Simulation summary

When InNb3(PO4)6 (R3) is calculated with r²SCAN (remark: signs depend on the cell's orientation), the piezoelectric strain coefficient d11 is 0.3 pC/N, the piezoelectric strain coefficient d14 is -1.4 pC/N, the piezoelectric strain coefficient d15 is 1.3 pC/N, the piezoelectric strain coefficient d22 is 0.6 pC/N, the piezoelectric strain coefficient d31 is 1.8 pC/N and the piezoelectric strain coefficient d33 is -1.9 pC/N. We ran r2SCAN+U and HSE06 on beta1-K2UF6 (remark: signs depend on the cell's orientation) and found that its piezoelectric strain coefficient d11 is 6.5 pC/N.